Calculated properties

cubic Sc₂O₃ (Ia3̄, #206), F_O-N_O pair | HSE | net magnetic moment of the defect with charge +3 1 μB | net magnetic moment of the defect with charge +2 0 μB | net magnetic moment of the defect with charge +1 1 μB | net magnetic moment of the defect with charge 0 0 μB | net magnetic moment of the defect with charge -1 1 μB | net magnetic moment of the defect with charge -2 0 μB
SnTe3 (Cmcm) | r2SCAN+rVV10 | reflectance at 450 nm 61 % | reflectance at 550 nm 64 % | reflectance at 633 nm 62 % | reflectance at 650 nm 62 %
GdTlPo2 (R-3m) | r2SCAN+rVV10 | average Bader volume per Gd atom 20.0 Å³ | average Bader volume per Tl atom 32.8 Å³ | average Bader volume per Po atom 46.9 Å³
trigonal PbBi₂MgTi₂O₉ (P3c1, #158), gap: HSE06, wavelength: 450, thickness: 500 | r2SCAN with independent particles and HSE06's gap, where absorption reaches 1 per μm | optical absorption edge taken at α = 1 μm⁻¹ 4.11 eV
monoclinic BiZnO₂Cl (P2₁/m, #11) | r2SCAN+rVV10 shifted to the HSE06 gap | index of refraction at 589 nm along a principal axis tilted 26° from a 2.07 | b-axis refractive index at 589 nm 2.11 | RI at 589 nm (25° from the c axis) 2.12
cubic YRhCu₄ (F4̄3m, #216) | r²SCAN | ε_2^inter(0.5 eV) 89 | ε_2^inter(0.75 eV) 46 | ε_2^inter(1 eV) 21 | ε_2^inter(1.25 eV) 43 | ε_2^inter(1.5 eV) 44 | ε_2^inter(2 eV) 20
orthorhombic ordered VS₀.₅Se₁.₅ (Pmm2, #25) | rev-vdW-DF2 | average DOS within approximately ±0.4 eV of the Fermi level 0.464 states/eV per atom | DOS spin polarization near E_F -21.89 % | highest spin moment of any atom 0.923 μB
cubic C (Fd3̄m, #227), As_C-Hᵢ pair | HSE | (+1/0) charge transition level above the VBM 2.49 eV | (+1/0) charge transition level below the CBM 2.81 eV
rhombohedral Mg₂Zn₃Al (R3̄m, #166), ε_biax = +1.6% in the (0001) plane | r²SCAN | average volume per atom 17.0 Å³ per atom
film of hexagonal MgB₂(101̄0) on trigonal Pd₃P₂S₈(0001) | r2SCAN+rVV10 | shortest nearest-neighbour distance across the interface 1.98 Å | potential step due to the interface dipole -1.26 eV
monoclinic La₂CoInO₆ (P2₁/c, #14), at a temperature of 600 K | r2SCAN+U | median phonon MFP for thermal transport 18 nm | median group velocity of heat-carrying phonons 2.9 km s⁻¹ | median lifetime of heat-carrying phonons 5.2 ps
benitoite-type BaSnSi₃O₉, Hᵢ defect, in the growth limit that most favours this defect | r2SCAN with HSE06 band edges (remark: further charges may be stable) | formation energy at the VBM for charge state +1 -1.91 eV | formation energy at the VBM for charge state -1 6.56 eV
trigonal Ba₃SrFe₂O₉ (P3̄m1, #164) | r2SCAN+U shifted to the HSE06 gap | zero-frequency electronic refractive index 2.70 | ε_∞ 7.30 | 589 nm refractive index 4.25 | optical birefringence (λ → ∞) 0.023 | optical anisotropy Δn (589 nm) 0.035 | photon energy hν at the 1 per micron onset of direct absorption 1.68 eV
tetragonal Li₂B₄O₇ (I4₁cd, #110), at a temperature of 300 K | r²SCAN | median phonon MFP for thermal transport 22 nm | median group velocity of heat-carrying phonons 3.9 km s⁻¹ | median lifetime of heat-carrying phonons 5.9 ps
trigonal ordered Mg₀.₃₇₅Cd₀.₁₂₅Zn₀.₅S (P3m1, #156) | GGA-PBEsol | lowest zone-centre optic mode frequency (negative when imaginary) 27.49 cm-1 | orientationally averaged electronic relative permittivity ε_r,∞ 5.345 | lattice thermal conductivity at room temperature, averaged over x, y and z 8.788 W/(m·K) | lattice contribution to the thermal conductivity normal to the c axis at room temperature 10.94 W/(m·K) | c-axis component of the lattice thermal conductivity tensor at room temperature 4.489 W/(m·K) | orientation-averaged phonon thermal conductivity at room temperature for isotopically pure material 9.168 W/(m·K)
KLi2Ba2H5Cl2 (I4/mmm) | r²SCAN | total magnetic moment per atom 0.00 Bohr magnetons per atom
wurtzite ZnS (P6₃mc, #186) | B3LYP | lattice constant a 3.883 Å | unit cell dimension c 6.364 Å [expt.: a = 3.814, c = 6.257 Å (wurtzite)]
Y2W2Ge2C (C2/m) | r²SCAN | Drude plasma energy ħΩ_p 3.00 eV | √⟨v_F²⟩ 5.05 ×10⁵ m/s | ρ·λ 29.4 ×10⁻¹⁶ Ω m² | ħω_p,min 2.77 eV | max. plasma freq. 3.15 eV | electrical resistivity times electron mean free path (ρ·λ) for transport along the best axis 26.6 ×10⁻¹⁶ Ω m²
monoclinic Pb₄TeSO₁₀ (Cm, #8) | AM05 (remark: doubtful: it includes the strain energy of another functional's geometry) | E_mix (ref. Pb₂SO₅ and Pb₂TeO₅, both C2/m) 13.72 meV per atom
rhombohedral Tl₂CaGeCl₆ (R3̄, #148) | r2SCAN+rVV10 | average volume per atom 28.2 Å³ per atom
tetragonal Ca₂FeO₃Cl (P4/nmm, #129) | r2SCAN+U | energy above the convex hull 6 meV per atom | theoretical density 3.61 g/cm^3
orthorhombic LuPa₂O₆ (Immm, #71) | HSE | calculated bandgap E_g for a single spin orientation 5.26 eV
hexagonal MoSeS (P6̄m2, #187) | r2SCAN+SOC (remark: The undoped crystal's own electrons and holes change the coefficient by 10 μV/K or more up to 10¹⁸ per cm³ at 600 K and up to 10¹⁹ at 900 K, and the second set's often at heavier doping and lower temperature too. Those values hang on the gap, and on giving electrons and holes the same relaxation time. r2SCAN usually makes a gap too narrow. HSE06 gives these bands a gap of 0.97 eV) | undoped Seebeck coefficient at 900 K in the density-of-states scattering model -95 uV/K
EuYAuTe3 (Cmcm) | r2SCAN+rVV10 | calculated E_gap 0.23 eV
rhombohedral RhPdPt₂ (R3̄m, #166) | r²SCAN | unsigned on-site spin magnetic moment (Rh, w/ SOC) 0.88 μB | unsigned on-site spin magnetic moment (Pd, w/ SOC) 0.28 μB | unsigned on-site spin magnetic moment (Pt, w/ SOC) 0.33 μB | total spin magnetic moment with spin-orbit coupling 1.77 μB per formula unit
orthorhombic ordered Ge₀.₄Si₀.₆ (Imma, #74), ε_biax = -1% in the (010) plane | r²SCAN | directionally averaged hole effective mass (harmonic mean) 0.174 m_e | total energy per atom referenced to zero strain 2.860 meV per atom | mean in-plane stress (negative in compression) -2.099 GPa
hexagonal La₂Ni₂Te (P6̄m2, #187) | r2SCAN+rVV10 | worst-axis resistivity scaling figure of merit ρ_0 × λ 58.5 ×10⁻¹⁶ Ω m²
cubic HfOsIrAl (F4̄3m, #216) | PET-OMAD-S (machine-learned potential) | average volume per atom 15.2 Å³ per atom
LiBaBi (P63/mmc) | GGA-PBEsol (remark: doubtful) | orientationally averaged electronic relative permittivity ε_r,∞ 13.09 | lattice thermal conductivity at room temperature, averaged over x, y and z 1.833 W/(m·K) | lattice contribution to the thermal conductivity normal to the c axis at room temperature 1.854 W/(m·K) | c-axis component of the lattice thermal conductivity tensor at room temperature 1.790 W/(m·K) | orientation-averaged phonon thermal conductivity at room temperature for isotopically pure material 1.907 W/(m·K) | n_avg (long-wavelength limit, mean over directions) 3.618
tetragonal ErMo₃ (P4/nmm, #129) | r²SCAN | theoretical density 10.09 g/cm^3 | E_hull (compound itself excluded from the hull) 77 meV per atom | DOS(E_F) 0.85 per eV per atom
rhombohedral As₂TeSe₂ (R3m, #160) | r2SCAN+D4 | theoretical density 5.81 g/cm^3 | E_hull (compound itself excluded from the hull) 27 meV per atom
orthorhombic NdBiTeO₆ (P2₁2₁2₁, #19) | r²SCAN | average volume per atom 14.5 Å³ per atom